Calculated properties

With PBEsol+DMFT, we obtain for a (001)-oriented Ag$_{2}$Co$_{2}$Cu surface (C2/m, No. 12) (thickness t = 16.6 Å) a γ of 102.60 mJ/(mol K²). With PBEsol+DMFT, we obtain for TiV$_{3}$ (Fm$\bar{3}$m, No. 225) a γ of 28.124 mJ/(mol K²). Experiment gives V0.75Ti0.25 (alloy, bcc, Im-3m) a Sommerfeld coefficient of 10.6 mJ/(mol K²) (normal state).